{"formula": "TeO₂", "sg": "P4₂/mbc", "xc": "hybrid DFT (HSE06)", "unit cell volume [Å³]": 405.8, "number of formula units Z": 8}
{"formula": "GaP (gallium phosphide)", "xc": "r2SCAN, at 300 K with vibrations", "unit cell volume [Å³]": 163.1, "number of formula units Z": 4, "volume per atom [Å³]": 20.39}